Within PET-MAD-S 1.6 (machine-learned potential), MoRu (space group P-6m2) is found to have a volume of the unit cell of 29.23 Å³ and a number of atoms in the cell of 2.
Within WC, cubic perovskite rubidium magnesium fluoride (space group Pm-3m) is found to have a cell volume (5 atoms) of 67.39 Å³.
manganese tribromide (space group P-1) was studied in r²SCAN+U+rVV10, where its conventional cell volume (Z = 2) equals 221.2 Å³ and its volume per atom equals 27.65 Å³.
HfZrCO (space group R3m) was studied in SevenNet-0 (machine-learned potential), where its unit cell volume (hexagonal axes) equals 151.7 Å³, its number of formula units Z equals 3 and its volume per atom equals 12.64 Å³.
Within GGA-PBEsol, TaTi4Tl3 (space group Cmmm) is found to have a unit-cell volume (Z = 2) of 292.6 Å³.
C6Si5Sn (space group P3m1) was studied in GGA-PBEsol, where its unit cell volume equals 135.1 Å³ and its number of atoms in the cell equals 12.
IrKLaO4 (space group I4mm) was studied in GGA-PBEsol, where its cell volume (Z = 2) equals 190.8 Å³.
Within TPSS, NiPPd (space group P-62m) is found to have a unit cell volume of 112.0 Å³ and a number of formula units Z of 3.
Cs2LiRhF6 (space group P-3m1) was studied in DFT-LDA, where its unit cell volume equals 156.2 Å³ and its number of formula units Z equals 1.
MoTaW4 (space group P21/m) was studied in MACE-MPA-0 (machine-learned potential), where its conventional cell volume equals 195.8 Å³ and its number of atoms in the cell equals 12.
Within r²SCAN, CoPPt (space group P4/nmm) is found to have a unit cell volume of 75.24 Å³, a number of atoms in the cell of 6 and a volume per atom of 12.54 Å³.
BaKO4Ru (space group C2/m) was studied in r²SCAN, where its volume of the conventional unit cell (Z = 4) equals 413.8 Å³.
SiGe (space group R-3m) was studied in r²SCAN+SOC, where its conventional cell volume (hexagonal axes) equals 513.8 Å³ and its number of formula units Z equals 12.
Within r²SCAN, BaLa2O6Zr (space group R3) is found to have a conventional cell volume (hexagonal axes) of 510.4 Å³ and a number of atoms in the cell of 30.
Within PBE+D3(BJ), In6S2Se3Te (space group Cm) is found to have a unit cell volume (24 atoms) of 705.7 Å³.
Ba3SrTe4 (space group Pm-3m) was studied in HSE06+D3, where its volume of the unit cell (8 atoms) equals 318.8 Å³.
Ag4GeS4 (space group P-421c) was studied in GGA-PBE, where its volume of the unit cell equals 363.8 Å³ and its number of formula units Z equals 2.
Within PET-OMAD-S (machine-learned potential), GaMo6P (space group Pm-3) is found to have a cell volume (8 atoms) of 115.1 Å³.
Within DFT-LDA, AsP (space group P21) is found to have a conventional cell volume (4 atoms) of 76.63 Å³.
GaInN2 (space group P3m1) was studied in GFN1-xTB (tight binding), where its unit cell volume equals 59.91 Å³ and its number of formula units Z equals 1.
Within r²SCAN+U, Ge2O5Ti2 (space group Pnma) is found to have a unit cell volume (36 atoms) of 501.1 Å³ and a volume per atom of 13.92 Å³.
Within r²SCAN, IrZr4 (space group I4/m) is found to have a conventional cell volume (10 atoms) of 208.7 Å³.
Ag2AuGe (space group Pmm2) was studied in r²SCAN, where its cell volume equals 70.24 Å³, its number of formula units Z equals 1 and its volume per atom equals 17.56 Å³.
GeMn3 (space group Fm-3m) was studied in HSE (remark: doubtful), where its unit-cell volume equals 258.4 Å³, its number of formula units Z equals 4 and its volume per atom equals 16.15 Å³.